PBEsol+DMFT predicts that FeAl5Cd in Ama2 has an electronic specific heat coefficient of 5.670 mJ/(mol K²).
r2SCAN+rVV10 gives NiScInTe3 in Cmcm an E_above_hull of 114 meV per atom, a cohesive energy (E_coh) of 3.88 eV/atom, a D(E_F) of 0.45 per eV per atom, a band value of the electronic specific heat coefficient of 6.42 mJ/(mol K²), a crystallographic density D_x of 6.45 g/cm³ and a SOC-corrected formation energy of -0.662 eV/atom.
PBEsol+DMFT predicts that Nb4Mo2Co7 in R3m has an electronic specific heat coefficient of 41.70 mJ/(mol K²).
a learned potential, quasi-harmonic to first order, at constant pressure, on a structure that the potential relaxed and DFT didn't gives SrHfO3 in Pnma a constant-pressure heat capacity at 300 K from a machine-learning potential of 103.0 J/(mol K). In experiments on it, the heat capacity is 103.9 J/(mol K) (300 K).
PBEsol+DMFT predicts that Ta3TiMn8W4 in Pm-3m has an electronic specific heat coefficient of 28.30 mJ/(mol K²).
r2SCAN predicts that TaCoRuAl in F-43m has an E_above_hull of 73 meV per atom, a cohesive energy (E_coh) of 6.24 eV/atom, a D(E_F) of 0.30 per eV per atom, a band value of the electronic specific heat coefficient of 2.80 mJ/(mol K²), a crystallographic density D_x of 10.98 g/cm³ and a SOC-corrected formation energy of -0.596 eV/atom.
r2SCAN with the coupling to phonons gives hafnium indium carbide MAX phase a r2SCAN Sommerfeld coefficient of 2.61 mJ/(mol K²). Experimentally, it has a Sommerfeld coefficient of 3.4 mJ/(mol K²) (211 MAX phase, low-temperature heat capacity).
r2SCAN predicts that Sc2SbSe in P4/mmm has an E_above_hull of 51 meV per atom, a cohesive energy (E_coh) of 4.72 eV/atom, a D(E_F) of 0.45 per eV per atom, a band value of the electronic specific heat coefficient of 4.24 mJ/(mol K²), a crystallographic density D_x of 5.23 g/cm³ and a SOC-corrected formation energy of -1.442 eV/atom.
r2SCAN predicts that Hf5Ru4Ag in P4/mmm has an E_above_hull of 47 meV per atom, a cohesive energy (E_coh) of 6.65 eV/atom, a D(E_F) of 0.33 per eV per atom, a band value of the electronic specific heat coefficient of 7.8 mJ/(mol K²), a crystallographic density D_x of 13.39 g/cm³ and a SOC-corrected formation energy of -0.674 eV/atom.
PBEsol+DMFT gives ZrNi2Al in P63/mmc an electronic specific heat coefficient of 8.024 mJ/(mol K²). In experiments on ZrNi2Al (Heusler, Fm-3m), the Sommerfeld coefficient is 13.668 mJ/(mol K²).
r2SCAN, quasi-harmonic to first order, at constant pressure, with the electrons' part, if any gives Ti2CoCu in Fm-3m a r2SCAN isobaric heat capacity at 300 K of 96.0 J/(mol K).
r2SCAN predicts that BaCaAg2In2 in P-3m1 has an E_above_hull of 38 meV per atom, a cohesive energy (E_coh) of 2.87 eV/atom, a D(E_F) of 0.85 per eV per atom, a band value of the electronic specific heat coefficient of 12.00 mJ/(mol K²) and a crystallographic density D_x of 6.03 g/cm³.